Sn$_{4}$SeTe$_{3}$ [R-3m, no. 166]
functional: r2SCAN+rVV10
calculated E$_{g}$: 0.0 eV

Zr$_{2}$HfMg$_{3}$N$_{6}$ [C2/m, no. 12]
functional: r2SCAN
remark: without LO-TO splitting
highest optical phonon frequency at Γ: 655 cm-1

Tl$_{2}$LiSbS$_{4}$ [I-4, no. 82]
functional: r2SCAN+rVV10
Sb NQCC (absolute value): 30.9 MHz
highest ν$_{NQR}$(Sb): 9.26 MHz
principal component of the electric field gradient at the sulfur site: 18.2 ×10²¹ V/m²
asymmetry parameter of the electric field gradient at S: 0.10
S NQCC (absolute value): 30.5 MHz
highest ν$_{NQR}$(S): 15.3 MHz

MoWCrO$_{6}$ [P-31c, no. 163]
functional: r2SCAN+U
n(Cr 3d) per atom summed over filled states: 4.1
centroid of the occupied Cr 3d PDOS (E$_{VBM}$ = 0): -2.87 eV
n(W 5d) per atom summed over filled states: 3.0
centroid of the occupied W 5d PDOS (E$_{VBM}$ = 0): -5.90 eV
n(Mo 4d) per atom summed over filled states: 4.0
centroid of the occupied Mo 4d PDOS (E$_{VBM}$ = 0): -2.90 eV

ZnCd$_{2}$HgTe$_{4}$ [I-4, no. 82]
functional: PET-MAD-S 1.6 (machine-learned potential)
E$_{f}$: -0.5 eV/atom

AgZn2F5 [Cmcm]
functional: r2SCAN+SOC
E$_{g}$ (r2SCAN+SOC): 1.83 eV

Cs3PaNp2Se6 [C2/m]
functional: r2SCAN+rVV10
n(Np 5f) per atom summed over filled states: 4.1
neptunium 5f band centre (filled states only, Fermi level at zero): -1.74 eV
n(Se 4p) per atom summed over filled states: 4.7
selenium 4p band centre (filled states only, Fermi level at zero): -3.87 eV

GeO2 [P3121], C migration by the interstitial mechanism, α-quartz, charge +4
functional: r2SCAN
remark: r2SCAN's barrier changed by +0.40 eV from the smaller supercell to the larger, so it may not be converged in the cell's size; In r2SCAN a form with the displaced host atom further from the guest, or the host further rearranged, lies up to 0.3 eV below the lowest compact form
energy barrier for three-dimensional migration: 1.51 eV

AuMg$_{2}$Y [F-43m, no. 216]
functional: r2SCAN
V/N: 21 A^3/atom

OsOF4 [P212121]
functional: r2SCAN+rVV10 shifted to the HSE06 gap
calculated offset of the absorption onset above the band gap: 0.10 eV
energy at which direct absorption first reaches 10 per micrometre: 3.00 eV
direct absorption coefficient at 589 nm: 0.00 per μm
ideal solar cell efficiency η (thickness L = 0.5 μm, direct absorption): 9.8 %

Pb$_{2}$F$_{2}$ClBr [P4mm, no. 99]
functional: PET-MAD-S 1.6 (machine-learned potential)
min. optical phonon freq. at Γ (imag. as negative): 35.47 cm-1

AlGa$_{2}$Y$_{2}$Sb$_{5}$ [R3m, no. 160]
functional: r2SCAN
E$_{f}$: -0.4 eV/atom

AuPd$_{5}$Y$_{6}$ [Immm, no. 71]
functional: r2SCAN
G: 33.0 GPa
Young modulus: 88.9 GPa
Poisson's ratio (μ): 0.35
D$_{calc}$: 8.06 g/cm^3
bulk modulus: 96.6 GPa
Ranganathan–Ostoja-Starzewski anisotropy index: 0.03

CdK$_{2}$O$_{2}$ [Pbcn, no. 60], lithium replacing cadmium (LiCd)
functional: r2SCAN with HSE06 band edges
zero-phonon line (ZPL) for electron capture at q = 0: 1.12 eV
lattice reorganization energy λ (e⁻ capture, initial q = 0): 0.87 eV
mean phonon energy of the q → q − 1 electron-capture transition with q = 0: 45 meV
S (Huang–Rhys, lower bound) for e⁻ capture at q = 0: 19.4
classical energy barrier to non-radiative electron capture by the defect in charge state 0: 0.02 eV

Ba8Al10O5(BO3)12 [P-1]
functional: r2SCAN
V/N: 13 A^3/atom

SnHfS$_{4}$ [C2/m, no. 12]
functional: HSE06+D3(BJ)
calculated E$_{g}$^dir: 1.737 eV